Calculated properties

interface between NiSb and a-ZrO2 by r2SCAN with HSE06 band edges (remark: a learned potential made the glass; doubtful) => hole barrier 3.203 eV
layered perovskite Sr2MoO4, uniaxial strain ∥ [001]: +2%, transverse dimensions constant by r2SCAN => density of states within about 0.2 eV of the Fermi level 0.313 states/eV per atom, energy relative to the unstrained cell 3.791 meV/atom, uniaxial stress, positive in tension 4.412 GPa
rhombohedral CaPdPt2 (space group R-3m, no. 166) by r2SCAN => energy of formation -0.78 eV/atom
orthorhombic Nb2Mn3Pd (space group Ama2, no. 40) by r2SCAN => energy of formation -0.10 eV/atom
triclinic Ca2Bi2O5 (space group P-1, no. 2), p-type transport by r2SCAN + spin-orbit coupling (remark: The holes are so heavy that they may hop rather than move in bands, which the calculation assumes) => Seebeck coefficient at 600 K (doping 1e+18 per cm³) 733 μV/K, Seebeck coefficient at 600 K (doping 1e+19 per cm³) 534 μV/K, Seebeck coefficient at 600 K (doping 1e+20 per cm³) 336 μV/K, Seebeck coefficient at 600 K (doping 1e+21 per cm³) 138 μV/K
CoV3O8 (space group P1) by r2SCAN+U => volume 11.5 Å³/atom
KSn2VBr8 (space group P-1) by r2SCAN+U+rVV10 shifted to the HSE06 gap => refractive index at 589 nm (at 48° from a) 2.15, refractive index at 589 nm (at 24° from c) 2.21, refractive index at 589 nm (at 32° from b) 2.33
orthorhombic AgTaS3 (space group Cmcm, no. 63), at a temperature of 300 K by r2SCAN => lattice thermal conductivity 4.4 W/(m K), isotopically pure lattice thermal conductivity 4.4 W/(m K), lattice thermal conductivity in 100 nm grains 3.5 W/(m K), lattice thermal diffusivity 2.2 mm²/s, isochoric heat capacity 2.00 MJ/(m³ K), heat capacity weighted anharmonic linewidth percent of frequency 6.3